At the DFT-r2SCAN level, NiCoO(PO4) (Imma, orthorhombic) shows a unit cell volume (32 atoms) of 328.0 Å³ and a volume per atom of 10.25 Å³.
At the DFT-r2SCAN level, LuSc(BO3)2 (R-3, rhombohedral) shows a volume of the unit cell (hexagonal axes) of 318.6 Å³ and a number of atoms in the cell of 30.
According to r2SCAN+rVV10, NbInGa6Sb8 (F-43m, cubic) has a unit cell volume (Z = 4) of 1908 Å³ and a volume per atom of 29.82 Å³.
At the r2SCAN+rVV10 level, RhNbF8 (P2221, orthorhombic) shows a conventional cell volume of 491.6 Å³ and a number of atoms in the cell of 40.
According to DFT-PBEsol, Al3Pb (Pm-3m, cubic) has a volume of the unit cell of 82.73 Å³ and a number of formula units Z of 1.
According to DFT-r2SCAN, magnesium scandium selenide (Imma, orthorhombic) has a unit cell volume of 649.0 Å³ and a number of formula units Z of 4.
At the MACE-MPA-0 (machine-learned potential) level, WCu4 (I4/m, tetragonal) (remark: doubtful: it relaxed to a cell whose proportions differ from the given one's by over 8%) shows a cell volume V of 126.6 Å³ and a number of atoms in the cell of 10.
According to DFT-r2SCAN, Tm3Mg2Al (Cmmm, orthorhombic) has a unit cell volume (Z = 2) of 296.4 Å³.
According to GAM, ScInN2 (Pmc21, orthorhombic) has a cell volume V (8 atoms) of 124.8 Å³.
At the DFT-r2SCAN level, Mg3GaN (Pm-3m) shows a unit cell volume of 76.95 Å³ and a number of atoms in the cell of 5.
At the DFT-r2SCAN level, LiCuZnTe2 (R3m, rhombohedral) shows a cell volume (hexagonal axes) of 349.5 Å³ and a number of formula units Z of 3.
According to r2SCAN+D3(BJ), Be2Cl3I (Cm, monoclinic) has a cell volume V (12 atoms) of 314.6 Å³.
According to LAK, Mg10Zn11Al2Si21P44 (C2, monoclinic) has a cell volume (Z = 4) of 7128 Å³.
At the DFT-r2SCAN level, LiSbSe2 (R-3m, rhombohedral) shows a conventional cell volume (hexagonal axes) of 278.6 Å³ and a number of formula units Z of 3.
According to DFT-HSE06, Nb4MoSi (Cmmm, orthorhombic) has a unit cell volume (12 atoms) of 199.1 Å³.
According to r2SCAN+rVV10, RbCuO2 (Pmmm, orthorhombic) has a unit cell volume of 61.16 Å³ and a number of formula units Z of 1.
At the r2SCAN+U level, La3MoO6 (R-3, rhombohedral) shows a volume of the conventional unit cell (hexagonal axes, 60 atoms) of 991.2 Å³.
At the DFT (LDA) level, Pb4SnTe5 (Immm, orthorhombic) shows a cell volume V (20 atoms) of 635.0 Å³.
At the HSE12s level, In2Ga2AsSb3 (R-3m) shows a cell volume (hexagonal axes) of 588.2 Å³ and a number of formula units Z of 3.
According to PET-MAD-S 1.6 (machine-learned potential), Ga4BSb5 (I-4, tetragonal) has a conventional cell volume of 525.0 Å³ and a number of formula units Z of 2.
According to EAM (force field), Ti2WCo6Ni3 (R3m) has a volume of the conventional unit cell (hexagonal axes, 36 atoms) of 446.1 Å³.
According to DFT-r2SCAN, YbZnCl5 (C2/m) has a cell volume V of 786.0 Å³ and a number of atoms in the cell of 28.
According to DFT-PBE, cesium strontium bromide (Pnma, orthorhombic) has a unit cell volume of 824.2 Å³, a number of atoms in the cell of 20 and a volume per atom of 41.21 Å³.
According to r2SCAN+D3, skutterudite cobalt triarsenide (Im-3, cubic) has a cell volume V (Z = 8) of 542.7 Å³ and a volume per atom of 16.96 Å³.
According to r2SCANh, Ag4BiIn3(SeO4)8 (C2/m, monoclinic) has a unit-cell volume (Z = 2) of 1434 Å³ and a volume per atom of 14.94 Å³.
At the DFT-PBEsol level, rock-salt LiCl (Fm-3m) shows a unit cell volume (Z = 4) of 129.6 Å³.
According to r2SCAN+U, La2FeAlO6 (P21/c, monoclinic) has a volume of the unit cell of 231.6 Å³ and a number of atoms in the cell of 20.
At the PET-OMat-S (machine-learned potential) level, Nb2VW (Fm-3m, cubic) shows a volume of the unit cell of 265.5 Å³ and a number of atoms in the cell of 16.
According to PET-MAD-S 1.6 (machine-learned potential), Ga6Sn (P4/nbm, tetragonal) (remark: doubtful: it relaxed to a cell whose proportions differ from the given one's by over 8%) has a volume of the conventional unit cell (Z = 2) of 277.8 Å³ and a volume per atom of 19.84 Å³.
According to DFT-PBEsol, C11b molybdenum disilicide has a unit cell volume (6 atoms) of 79.88 Å³.
According to r2SCAN+D3(BJ), CdAt2 (R-3m, rhombohedral) has a volume of the unit cell (hexagonal axes) of 352.2 Å³ and a number of atoms in the cell of 9.
According to PET-MAD-S 1.6 (machine-learned potential), cubic CsHgCl3 (Pm-3m, cubic) has a conventional cell volume of 151.2 Å³ and a number of formula units Z of 1.